| compound | space group | method | result | lab value |
|---|---|---|---|---|
| CrF3 | Fd-3m | r2SCAN+U | density 2.75 g/cm³; energy above competing phases 19 meV/atom | CrF3 (rhombohedral, R-3c): density 3.8 g/cm³ |
| rhombohedral germanium telluride | - | RPBE+SOC | calculated band gap 0.32 eV | optical gap 0.5 eV |